Calculated properties

[AM05] NiAs-type ScTe, +1% [1-100] uniaxial strain: theoretical band gap = 0.00 eV
[r2SCAN+rVV10 shifted to the HSE06 gap] Ce2GeAt2 in P-3m1: refractive index at 589 nm (across c) = 2.88, refractive index at 589 nm (along c) = 3.59
[r2SCAN meta-GGA] Nb4AuC2Se in P-6m2, #187: nearest neighbours (Nb–C) = 2.18 Å, nearest neighbours (Nb–Se) = 2.70 Å, nearest neighbours (Nb–Au) = 2.90 Å
[r2SCAN+rVV10] YScSb in I4/mmm, #139: site moments (Y) = 0.21 μB, site moments (Sc) = 0.61 μB, site moments (Sb) = -0.03 μB
[r2SCAN + spin-orbit coupling] MnNbVO6 in Cm, #8: orbital moments (spins along b, V) = -0.002 μB
[r2SCAN+rVV10] C15H14BrNO in P-1, #2: energy above hull = 234 meV/atom, cohesive energy = 4.98 eV/atom, density = 1.65 g/cm³
[r2SCAN+rVV10+SOC] Pb3Zn2Se5 in R3m: volume = 27.1 Å³ per atom
[r2SCAN + spin-orbit coupling] ZnBeS2 in P-4m2, #115, positive charge carriers (holes): Seebeck coefficient at 600 K (doping 1e+18 per cm³) = 636 μV/K, Seebeck coefficient at 600 K (doping 1e+19 per cm³) = 438 μV/K, Seebeck coefficient at 600 K (doping 1e+20 per cm³) = 248 μV/K, Seebeck coefficient at 600 K (doping 1e+21 per cm³) = 106 μV/K
[r2SCAN meta-GGA] ordered Hf0.25Zr0.75O2 in I-42m, #121: vibrational free energy (50 K) = 68 meV/atom, vibrational free energy (100 K) = 66 meV/atom, vibrational free energy (200 K) = 57 meV/atom, vibrational free energy (298 K) = 41 meV/atom, vibrational free energy (600 K) = -44 meV/atom, vibrational free energy (1000 K) = -212 meV/atom
[HSE06 + spin-orbit coupling] C2H6BaN8O4 in C2/c, #15, electrons in the conduction band: highest power factor over relaxation time (300 K) = 9.8 ×10¹⁰ W/(m K² s), highest power factor over relaxation time (600 K) = 13 ×10¹⁰ W/(m K² s), highest power factor over relaxation time (900 K) = 13 ×10¹⁰ W/(m K² s)
[r2SCAN meta-GGA] HfMnCo2Ir2Ga2 in P-4m2, #115: bulk modulus = 199 GPa
[r2SCAN with HSE06 band edges] paracelsian-type SrGa2Si2O8, Si-site P (PSi), Wyck. 4e, frac. coords [0.45, 0.7, 0.06] (remark: further charges may be stable): zero phonon line (hole capture at charge 0) = 5.06 eV, relaxation energy (hole capture at charge 0) = 2.41 eV, mean phonon energy (hole capture at charge 0) = 54 meV, lower bound on the Huang Rhys factor (hole capture at charge 0) = 44.6, classical barrier to nonradiative capture (hole capture at charge 0) = 0.72 eV, emission peak if radiative (hole capture at charge 0) = 2.64 eV
[r2SCAN meta-GGA] Nb3Mn in Cmmm, #65: volume = 16.2 Å³ per atom
[PBEsol+DMFT at 600 K with a fixed double counting, paramagnetic] VFe4Co in P4/mmm, #123: paramagnet's gap by DMFT = 0.0 eV, largest instantaneous local moment along one axis by DMFT = 2.64 μB, paramagnet's largest lasting local moment along one axis by DMFT = 2.34 μB
[HSE06 + spin-orbit coupling] Bi2AsS2 in C2/m, #12: undoped conductivity over relaxation time (best conducting, 300 K) = 0.19 ×10¹⁸ per Ω m s, undoped conductivity over relaxation time (best conducting, 600 K) = 1.7 ×10¹⁸ per Ω m s, undoped conductivity over relaxation time (best conducting, 900 K) = 4.4 ×10¹⁸ per Ω m s, undoped conductivity over relaxation time (second, 300 K) = 0.17 ×10¹⁸ per Ω m s, undoped conductivity over relaxation time (second, 600 K) = 1.3 ×10¹⁸ per Ω m s, undoped conductivity over relaxation time (second, 900 K) = 3.1 ×10¹⁸ per Ω m s
[r2SCAN meta-GGA] Y3Ta2N6 in I4/mmm: states at Fermi level with spin-orbit coupling = 0.11 per eV per atom, cohesive energy with spin-orbit coupling = 6.69 eV/atom
[r2SCAN meta-GGA] Ca2Sc2O5 in Cmcm, #63: volume = 12.4 Å³ per atom
[r2SCAN meta-GGA] Sr2Ca2Zn2P2BiSb in Cm, #8: formation energy = -1.02 eV per atom
[r2SCAN meta-GGA] NaTl(BF4)2 in P-3, #147: field gradient Vzz (B) = 0.036 ×10²¹ V/m², field gradient's asymmetry (B) = 0.00, quadrupole coupling size (B) = 0.036 MHz, highest NQR line (B) = 0.018 MHz
[r2SCAN meta-GGA] Mg2PSe in Cmmm, #65: bulk modulus = 59 GPa
[HSE06 hybrid DFT] Ca2PdCu in Fm-3m: bulk modulus = 44 GPa
[r2SCAN meta-GGA] Nb6NiCu in I4/mmm, #139, (100) facet, slab thickness = 11.6 Å: surface energy = 2.23 J/m²
[PET-OMat-S (machine-learned potential)] NpSi2 in C2/c, +1% biaxial strain in the (010) plane: energy relative to the unstrained cell = 2.649 meV/atom, mean in-plane stress, positive in tension = 2.233 GPa
[r2SCAN meta-GGA] La2NiAu3Al4 in P-4m2, #115: field gradient Vzz (La) = 6.04 ×10²¹ V/m², field gradient's asymmetry (La) = 0.01, quadrupole coupling size (La) = 30.1 MHz, highest NQR line (La) = 6.45 MHz, field gradient Vzz (Ni) = -0.49 ×10²¹ V/m², field gradient's asymmetry (Ni) = 0.00